DFT results

With r2SCAN, we obtain for PaCrSr2S6 in P21/c a one-dimensional r.m.s. amplitude of vibration of strontium atoms at 0 K of 0.047 Å, a one-dimensional r.m.s. amplitude of vibration of chromium atoms at 0 K of 0.042 Å, a one-dimensional r.m.s. amplitude of vibration of protactinium atoms at 0 K of 0.028 Å and a one-dimensional r.m.s. amplitude of vibration of sulfur atoms at 0 K of 0.054 Å.